| formula | symmetry | theory | result |
|---|---|---|---|
| CsS2 | I-42d | r2SCAN+rVV10 | ab-plane effective electron mass 2.0 m_e; electron effective mass me* along the c direction 2.2 m_e |
| monoclinic ordered Ba₃Sb₁.₅As₀.₅ | P2₁/c | r2SCAN+rVV10 | conduction-band effective mass at 14° from the a axis 0.28 m_e; effective mass of electrons in the plane perpendicular to that direction 0.34 m_e |
| C15H14O7 | P21 | r2SCAN+rVV10 | effective mass of electrons along the crystallographic b axis 7.5 m_e |
| FrNaPbF6 | P312 | r²SCAN | ab-plane effective electron mass 1.2 m_e; electron effective mass me* along the c direction 1.3 m_e |
| palmierite (K₂PbS₂O₈) | - | r²SCAN | ab-plane effective electron mass 1.0 m_e; electron effective mass me* along the c direction 1.6 m_e |
| monoclinic PaTeI₂ | Cm | r2SCAN+rVV10 | electron effective mass along a 7.5 m_e; effective mass of electrons along the crystallographic b axis 7.8 m_e |
| monoclinic C₄H₂O₄Pb | P2₁/c | r2SCAN+rVV10 | effective mass of electrons along the crystallographic b axis 2.1 m_e; electron effective mass me* along the c direction 2.1 m_e; electron effective mass perpendicular to the bc plane 18 m_e |
| orthorhombic C₁₀H₈Br₂CdN₂ | Pban | r2SCAN+rVV10 | electron effective mass me* along the c direction 2.1 m_e; electron effective mass along a 32 m_e; effective mass of electrons along the crystallographic b axis 34 m_e |
| rhombohedral Ga₂HgBaCl₈ | R3̄ | r2SCAN+rVV10 | ab-plane effective electron mass 0.90 m_e; electron effective mass me* along the c direction 1.3 m_e |
| orthorhombic InLuO₃ | Pnma | r²SCAN | electron effective mass along a 0.34 m_e; electron effective mass me* along the c direction 0.34 m_e; effective mass of electrons along the crystallographic b axis 0.36 m_e |
| tetragonal AuRb₂HCl₆ | I4/mmm | r2SCAN+rVV10 | ab-plane effective electron mass 1.1 m_e |
| orthorhombic Ca₂GeSe₃ | Immm | r2SCAN+rVV10 | effective mass of electrons along the crystallographic b axis 0.059 m_e; electron effective mass along a 1.4 m_e; electron effective mass me* along the c direction 8.6 m_e |